According to r2SCAN+U, FeP2O7 (space group P21/m) (remark: may be too low, without LO-TO splitting) has a maximum phonon wavenumber of 1128 cm⁻¹.
According to PET-OMat-S (machine-learned potential), tetragonal Ag1 La1 Sr1 Y1 (space group #99) has a lowest ω_opt(Γ) (< 0 if imaginary) of 60.26 cm⁻¹.
According to rVV10, orthorhombic Ge3 Ti1 (space group #63) has an E_f of -0.13 eV per atom.
According to r2SCAN+rVV10, monoclinic C16H12BrNO3 (space group #4) has an E above hull of 256 meV per atom, an atomisation energy per atom of 5.20 eV per atom and a ρ of 1.73 g/cm^3.
According to r2SCAN+rVV10, rhombohedral Dy1 Rb1 S2 (space group #166) has a Pugh ratio (K/G) of 1.60, a speed of sound (longitudinal) of 4.34 km/s, a shear sound velocity of 2.53 km/s, an average sound velocity of 2.81 km/s, a Debye temperature θ_D of 279 K and a minimum lattice thermal conductivity of 0.58 W/m·K.
According to HSE06 + spin-orbit coupling, free carriers (electrons) in tetragonal Al2 Te5 (space group #87) has a S at carrier concentration 1e+18 cm⁻³ and T = 600 K of -577 μV/K, a S at carrier concentration 1e+19 cm⁻³ and T = 600 K of -384 μV/K, a S at carrier concentration 1e+20 cm⁻³ and T = 600 K of -219 μV/K and a S at carrier concentration 1e+21 cm⁻³ and T = 600 K of -106 μV/K.
At the r2SCAN+rVV10 level, monoclinic Sb1 Se7 Sn4 (space group #8) shows an average volume of tin atoms by Bader partitioning of 21.9 Å^3, an average volume of antimony atoms by Bader partitioning of 22.3 Å^3 and an average volume of selenium atoms by Bader partitioning of 30.5 Å^3.
At the DFT (r2SCAN) level, rhombohedral Cu1 Ni2 Pt1 Sc4 (space group #166) shows a nearest-neighbour Sc–Cu distance of 2.75 angstrom, a nearest-neighbour Sc–Ni distance of 2.76 angstrom and a nearest-neighbour Sc–Pt distance of 2.78 angstrom.
According to r2SCAN+U, orthorhombic Bi1 Cr2 Mn1 O8 (space group #65) has a net magnetic moment μ of 0.17 μB per atom.
According to HSE12+SOC, monoclinic Al1 In1 P1 Sb1 (space group #11) has a calculated band-gap energy of 0.00 eV.
According to DFT (r2SCAN), the orthorhombic Ag2 Ge1 S3(100) surface (space group #36) (terminated by AgS over GeS, from the bulk band edges) has a conduction band minimum below the vacuum level of 4.81 eV.
According to DFT (r2SCAN), rhombohedral Cd1 O3 Pb1 (space group #148) has a calculated E_g^dir of 0.306 eV.
According to DFT (r2SCAN), triclinic Mo1 Nb2 Ta2 Ti4 (space group #2) has a CIELAB lightness of 76, a CIE a* of 4, a b* of 0.00 and a CIELAB chroma C* of 4.
At the r2SCAN shifted to the HSE06 gap level, triclinic As1 O4 Ta1 (space group #2) shows a long-wavelength index of refraction of 2.10, an ion-clamped dielectric constant of 4.41, a n(589 nm) of 2.16, a long-wavelength Δn of 0.112, a birefringence value (Δn) at λ = 589 nm of 0.131 and a V-number of 24.
According to DFT (r2SCAN), tetragonal Au2 Ba1 Ga1 Zn1 (space group #119) has a CIELAB lightness of 84, a CIE a* of 2, a b* of -1 and a CIELAB chroma C* of 2.
At the DFT (r2SCAN) level, Ca2MgNi16 (space group R3m) shows a cell volume per atom of 12.6 Å3/atom.
According to DFT (r2SCAN), tetragonal Ni1 Ru1 Sc2 (space group #123) has a nearest-neighbour Sc–Ni distance of 2.75 angstrom and a nearest-neighbour Sc–Ru distance of 2.75 angstrom.
According to r2SCAN+U, monoclinic Cl2 F1 Mn1 (space group #12) has a hole effective mass along [010] of 2.3 m_0 and a hole band mass in a direction inclined at 2° to [001] of 5.6 m_0.
According to r2SCAN+rVV10, CuAu-type NaBi has an interband contribution to ε_2 at 3 eV of 1.5 and an interband contribution to ε_2 at 5 eV of 3.7.
At the r2SCAN+rVV10 shifted to the HSE06 gap level, trigonal Bi1 Cs1 H1 In1 (space group #156) shows an ordinary refractive index at 589 nm of 3.29 and a refractive index along the c axis at 589 nm of 2.72.
At the r2SCAN + spin-orbit coupling level, tetragonal N2 Sr2 Zn1 (space group #139) (remark: The undoped crystal's own electrons and holes change the coefficient by 10 μV/K or more up to 10¹⁸ per cm³ at 900 K, and the second set's often at heavier doping and lower temperature too. Those values hang on the gap, and on giving electrons and holes the same relaxation time. r2SCAN usually makes a gap too narrow. HSE06 gives these bands a gap of 1.64 eV) shows an intrinsic σ/τ along the a axis at 600 K of 0.00015 ×10¹⁸ per Ω m s, an intrinsic σ/τ along the a axis at 900 K of 0.012 ×10¹⁸ per Ω m s, a relaxation-time-normalized electrical conductivity of the undoped crystal parallel to the c axis at 600 K of 0.00021 ×10¹⁸ per Ω m s and a relaxation-time-normalized electrical conductivity of the undoped crystal parallel to the c axis at 900 K of 0.015 ×10¹⁸ per Ω m s.
According to hybrid DFT (HSE06), rhombohedral Cu1 F2 Li1 (space group #166) has a calculated band-gap energy of 3.62 eV.
At the DFT (r2SCAN) level, hexagonal nickel monogermanide (space group #191) shows an interband contribution to ε_2 at 3 eV of 7.2 and an interband contribution to ε_2 at 5 eV of 11.
According to DFT (r2SCAN), Y2WO6 (space group P212121) has an electron band mass of 4.40 m_0.